Calculated properties

GaV3C (Pm-3m, No. 221) by MS-B86bl (remark: doubtful) -> volume 13 Å³/atom
Zn3CaO4 (Cm, No. 8), Li substitutional on Zn (LiZn), site 2a: 0.24 0 0.89 by r2SCAN with HSE06 band edges -> zero-phonon line for electron capture in charge state 0 2.10 eV, relaxation energy E_rel (electron capture, initial charge 0) 0.63 eV, mean phonon energy of the q → q − 1 electron-capture transition with q = 0 47 meV, S (Huang–Rhys, lower bound) for e⁻ capture at q = 0 13.4, classical electron capture barrier for charge state 0 0.85 eV, peak photon energy emitted if electron capture by the 0 charge state is radiative 1.46 eV
RhFe6NiSr8O24 (Pm-3m, No. 221) by r²SCAN -> net magnetic moment μ 0.6 μ_B/atom
HgCs4P2 (R-3m, No. 166) by PET-OMAD-S (machine-learned potential) -> lowest zone-center optical phonon frequency (negative if imaginary) 30.22 cm^-1, mean κ_lat (T = 300 K) 0.644 W/(m K), κL perpendicular to c at 300 K 0.661 W/(m K), κL,c(300 K) 0.610 W/(m K), lattice thermal conductivity (κxx + κyy + κzz)/3 at 300 K with one isotope per element 0.644 W/(m K)